DFT results

We ran r2SCAN meta-GGA on tetragonal Mg5IrPd4 (space group P4/mmm) and found that its average Bader charge of Mg is 1.59 e, its average Bader charge of Ir is -1.93 e and its average Bader charge of Pd is -1.51 e. When tetragonal BiCrSnO6 (space group P42nm) is calculated with r2SCAN+U and HSE06, the ion-clamped dielectric constant is 5.02, the ionic dielectric constant ε_ion is 7.20, the refraction index is 2.24, the double refraction is 0.169, the reflectivity below the band gap is 0.147 and the electronic polarizability volume is 14.7 Å³ per formula unit. When tetragonal Y2O2(SeO4) (space group I41/acd) is calculated with HSE06 hybrid DFT, the theoretical energy gap is 4.75 eV. When tetragonal strontium trisulfide (SrS3) (space group P-421m) is calculated with r2SCAN meta-GGA, the mean atomic volume is 22.6 Å^3/atom. When monoclinic C14H42CdN4O16 (space group C2) is calculated with r2SCAN+rVV10, the 46 component of the elastic stiffness tensor in Voigt notation is 0.8 GPa. When Ca5NpN5 (space group C2/m) is calculated with r2SCAN meta-GGA, the effective electron mass in the b direction is 2.9 m_e, the electron effective mass along a direction 3° from [001] is 8.2 m_e and the effective mass of electrons at an angle of 3° to the normal of the (100) plane is 16 m_e. We ran r2SCAN meta-GGA on lithium niobate-type zinc metagermanate (300 K) and found that its lattice thermal conductivity is 10 W/m-K, its isotopically pure lattice thermal conductivity is 11 W/m-K, its lattice contribution to the thermal conductivity with 100 nm grains is 6.2 W/m-K, its lattice thermal diffusivity is 3.2 mm²/s, its isochoric heat capacity Cv is 3.26 MJ/(m³ K) and its heat-capacity-weighted anharmonic linewidth-to-frequency ratio in percent is 2.2. When La3Pd2Zn9 (space group Immm) is calculated with r2SCAN meta-GGA, the lightness in the CIE L*a*b* color space is 82, the a* (CIELAB colour) is 0.00, the b* is 1 and the chroma C* is 1. We ran r2SCAN meta-GGA on w-boron nitride (space group P63mc) (300 K) and found that its median mean free path of heat carriers is 270 nm, its median velocity of the phonons responsible for heat conduction is 9.8 km s⁻¹ and its median phonon lifetime (heat-carrying modes) is 24 ps. We ran HSE12s on tetragonal TaNi (space group P4/nmm) (constrained to the TaPd lattice) and found that its electronic density of states near the Fermi level (within about 0.2 eV) is 0.470 states/eV per atom and its mean carrier speed at the Fermi energy is 4.764 10⁵ m/s. We ran r2SCAN+rVV10 on rhombohedral CdInAsS (space group R3m) and found that its vibrational Helmholtz energy A_vib at 50 K is 28 meV/atom, its vibrational Helmholtz energy A_vib at 100 K is 22 meV/atom, its vibrational Helmholtz energy A_vib at 298 K is -35 meV/atom, its vibrational Helmholtz energy A_vib at 600 K is -183 meV/atom and its vibrational Helmholtz energy A_vib at 1000 K is -438 meV/atom. We ran HSE06 hybrid DFT on trigonal NiAuBi2 (space group P-3m1) (constrained to the NiAuSn2 lattice) (remark: doubtful: differences from other cells or methods may come from unequal k-meshes, smearings or other settings; without LO-TO splitting) and found that its ω_max(Γ) is 215 cm⁻¹.